SbAsTe₃ (space group C2/m), hole carriers; HSE06 with spin–orbit coupling; max. power factor/τ (Seebeck magnitude ≥ 100 μV/K, T = 300 K) 6.6 ×10¹⁰ W/(m K² s); max. power factor/τ (Seebeck magnitude ≥ 100 μV/K, T = 600 K) 33 ×10¹⁰ W/(m K² s)
Nb₂LiO₅ (space group Cmcm); r2SCAN, with independent particles; optical constant k of the film at 365 nm 0.02; refractive index n of the film at 365 nm 2.04
HoPm₃Rb₄S₈ (space group R3̄m); r2SCAN+rVV10; nearest-neighbour bond length d(Ho–S) 2.77 angstrom; nearest-neighbour bond length d(Pm–S) 2.83 angstrom; nearest-neighbour bond length d(Rb–S) 3.30 angstrom
ordered MoSe₀.₅S₁.₅(0001) (space group P6̄m2), S termination above Mo, S and Se, from the bulk band edges; hybrid DFT (HSE06); surface EA 4.42 eV
Nb2ReZn (space group P4/mmm); HSEsol; lowest optical-branch frequency at the BZ center (negative for an imaginary mode) 143.7 cm-1
potassium fluoroselenite (space group P2₁/m), hole carriers; HSE06 with spin–orbit coupling; largest ratio of power factor to scattering time at 300 K 12 ×10¹⁰ W/(m K² s); largest ratio of power factor to scattering time at 600 K 23 ×10¹⁰ W/(m K² s); largest ratio of power factor to scattering time at 900 K 29 ×10¹⁰ W/(m K² s)
YTe2 (space group P4/nmm); hybrid DFT (HSE06); computed band gap with SOC 0.00 eV
Ba4Y3LuO10 (space group Cm), -3% biaxial strain in the (010) plane, other dimensions held; DSH+SOC; computed bandgap energy 5.53 eV
CdCs₂F₅ (space group P4/mmm); hybrid DFT (HSE06); max. abs. magnetic moment per Cd atom (within atomic spheres) 0.23 μ_B; max. abs. magnetic moment per F atom (within atomic spheres) 0.20 μ_B
WAlOF₅ (space group I4/m); r2SCAN+U (remark: with spin-orbit coupling); formation energy ΔEcp relative to the most competing phases 43 meV per atom
VMg₂SbO₆ (space group R3); DFT (r2SCAN); energy above hull (E_hull) 85 meV per atom; cohesive energy Ec 5.20 eV/atom; mass per unit volume 5.00 g cm⁻³; E_form (SOC) -2.425 eV/atom
Ga₂Rh₂Y (space group P4/nmm); DFT (r2SCAN); yttrium 4d density of states at the Fermi energy per eV per yttrium atom 0.59; rhodium 4d density of states at the Fermi energy per eV per rhodium atom 0.36; gallium 4s density of states at the Fermi energy per eV per gallium atom 0.044; gallium 4p density of states at the Fermi energy per eV per gallium atom 0.38
BaIrTeO6 (space group P312); DFT (r2SCAN); Te 5p orbital occupancy per atom 1.3; occupied Te 5p band centre relative to the VBM -6.74 eV; O 2p orbital occupancy per atom 5.0; occupied O 2p band centre relative to the VBM -4.11 eV
amorphous Mg₇Cu₃; DFT (r2SCAN) (remark: a learned potential made the glass); dens. 3.24 g cm⁻³
Ti₅Si₃O(101̄1) (space group P6₃/mcm); DFT (r2SCAN); work function φ 3.59 eV
V₄O₃F₉ (space group P1); r2SCAN+U; net magnetic moment μ 0.19 Bohr magnetons per atom
RuNiW (space group P2₁/m); DFT (r2SCAN); mass per unit volume 14.34 g cm⁻³; cohesive energy Ec 6.32 eV/atom; density of states at the Fermi energy 0.609 per eV per atom
Ni₂ZrP₂ (space group I4/mmm); DFT (r2SCAN); average second-order on-site IFC of Zr atoms 105 N/m; average second-order on-site IFC of Ni atoms 143 N/m; average second-order on-site IFC of P atoms 206 N/m
amorphous Si₂₂.₅Sr₁₆.₃O₆₁.₂; hybrid DFT (HSE06) (remark: a learned potential made the glass); computed band gap Eg including band-tail states 5.271 eV
CsFePO₄·6H₂O (space group P1); r2SCAN+U; local magnetic moment on Fe 3.52 μ_B
sodium tetrahydroxyzincate (space group P2₁/c); DFT (r2SCAN); percentage lattice strain Δa/a at 1% volume dilatation 0.35; percentage b-axis strain at 1% volumetric strain 0.38; percent change in lattice parameter c per 1% change in volume 0.34
SrSbO₂F (space group P2₁/m); DFT (r2SCAN); ω_max 722 cm-1; maximum longitudinal phonon frequency at the Gamma point 722 cm-1; mean phonon frequency 266 cm-1; first-moment Debye temperature 511 K; maximum phonon gap width Δω_max 31 cm-1; zero-point vibrational energy 49.5 meV per atom
Sn₂Pd₅La₂ (space group P4/mmm); DFT (r2SCAN); electric field gradient Vzz at Sn 12.7 ×10²¹ V/m²; tin electric field gradient (EFG) asymmetry parameter 0.00
MgAuAs (space group F-43m); DFT (r2SCAN); interband contribution to ε2 at 0.5 eV 16; interband contribution to ε2 at 0.75 eV 12; interband contribution to ε2 at 1 eV 11; interband contribution to ε2 at 1.25 eV 11; interband contribution to ε2 at 1.5 eV 11; interband contribution to ε2 at 2 eV 8.8